DFT results

Within PBE+U, K2Co2Si2O7 [P-31m] is found to have a volume of the conventional unit cell of 152.6 Å³, a number of formula units Z of 1 and a volume per atom of 11.74 Å³.

Zr9Mo4Ir [P63/mmc] was studied in r²SCAN, where its unit cell volume (Z = 2) equals 577.1 Å³.

Ti3Pt [Pm-3n] was studied in rev-vdW-DF2, where its unit cell volume equals 125.6 Å³ and its number of atoms in the cell equals 8.

Within r²SCAN, KCaBiF6 [P-6] is found to have a unit cell volume (9 atoms) of 124.3 Å³.

La2Si2I [Imma] was studied in r²SCAN+rVV10, where its unit cell volume equals 586.0 Å³, its number of atoms in the cell equals 20 and its volume per atom equals 29.30 Å³.

Within PBE+D3(BJ), rubidium calcium tribromide (RbCaBr3) [Pm-3m] is found to have a unit-cell volume of 179.7 Å³, a number of formula units Z of 1 and a volume per atom of 35.94 Å³.

Within r²SCAN, hafnium trihydride (HfH3) [Pm-3n] is found to have a unit cell volume of 54.72 Å³, a number of atoms in the cell of 8 and a volume per atom of 6.840 Å³.

Ca23NiHf4O32 [Cmmm] was studied in r²SCAN, where its cell volume V equals 1709 Å³ and its number of atoms in the cell equals 120.

Within r²SCAN, RbNaPtAs2 [Cmme] is found to have a unit-cell volume of 664.6 Å³, a number of formula units Z of 4 and a volume per atom of 33.23 Å³.

Within LDA, Ca4AsBiO [I4mm] is found to have a unit cell volume of 328.9 Å³ and a number of atoms in the cell of 14.

Within r²SCAN, NbNi2ZnSb2 [I-42d] is found to have a unit cell volume (Z = 4) of 421.7 Å³ and a volume per atom of 17.57 Å³.

Cu4SnPbSe6 [Cm] was studied in PET-OMat-S (machine-learned potential), where its cell volume V equals 587.4 Å³ and its number of formula units Z equals 2.

Within GGA-PBEsol, Rh2O3 [R-3c] is found to have a volume of the unit cell (hexagonal axes, 30 atoms) of 314.2 Å³ and a volume per atom of 10.47 Å³.

Within r²SCAN, lead disulfide (PbS2) [I4/mcm] is found to have a unit cell volume (12 atoms) of 285.8 Å³.

Ba2Mn2SnAs4 [Ibam] was studied in r²SCAN, where its unit cell volume (Z = 4) equals 964.8 Å³ and its volume per atom equals 26.80 Å³.

antifluorite disodium telluride was studied in revTPSS, where its unit cell volume (Z = 4) equals 394.4 Å³.

Within GGA-PBEsol, SrCd4Ge3 [P4/mmm] is found to have a unit cell volume of 183.8 Å³ and a number of atoms in the cell of 8.

ZB indium monoarsenide was studied in GGA-PBE, where its conventional cell volume (Z = 4) equals 237.1 Å³ and its volume per atom equals 29.63 Å³.

Within r²SCAN, Mn2AlGe2 [P4/nmm] is found to have a cell volume (50 atoms) of 766.0 Å³ and a volume per atom of 15.32 Å³.

thallous hexafluorophosphate (TlPF6) [R-3] was studied in r²SCAN+SOC, where its unit cell volume (hexagonal axes, Z = 3) equals 344.7 Å³.

MgZnAl4O8 [Amm2] was studied in r²SCAN, where its volume of the unit cell equals 239.8 Å³, its number of formula units Z equals 2 and its volume per atom equals 8.564 Å³.

Within SevenNet-l3i5 (machine-learned potential), TaTiB2 [R-3m] is found to have a cell volume V (hexagonal axes, Z = 3) of 142.7 Å³.

W2Se3Te [Pmc21] was studied in LDA, where its unit cell volume equals 251.3 Å³, its number of formula units Z equals 2 and its volume per atom equals 20.94 Å³.

Within HSE, Pb2LuNbO6 [R3] is found to have a cell volume V (hexagonal axes) of 433.8 Å³, a number of atoms in the cell of 30 and a volume per atom of 14.46 Å³.

BeZnSe2 [Pmc21] was studied in LDA, where its unit cell volume equals 150.9 Å³, its number of atoms in the cell equals 8 and its volume per atom equals 18.87 Å³.

lithium indate (LiInO2) [R-3m] was studied in PBEsol+D3, where its cell volume (hexagonal axes) equals 129.7 Å³ and its number of atoms in the cell equals 12.

Within r²SCAN+rVV10, La3Fe2B2N3 [I4/mmm] is found to have a volume of the conventional unit cell (20 atoms) of 285.9 Å³.

Within GGA-PBEsol, NaLuSe2 [R-3m] is found to have a volume of the conventional unit cell (hexagonal axes, Z = 3) of 287.7 Å³.

ZnGa2GeN4 [Pmn21] was studied in r²SCAN, where its cell volume V equals 181.8 Å³ and its number of formula units Z equals 2.

Within BEEF-vdW, Cs3BiO4 [Imm2] is found to have a cell volume V of 480.9 Å³ and a number of formula units Z of 2.

Within GGA-PBEsol, Ti6AlGa2N3 [C2/m] is found to have a conventional cell volume of 306.8 Å³ and a number of formula units Z of 2.

Within GGA-PBE, Y2Fe2Co15 [R-3m] is found to have a volume of the conventional unit cell (hexagonal axes, 57 atoms) of 723.9 Å³ and a volume per atom of 12.70 Å³.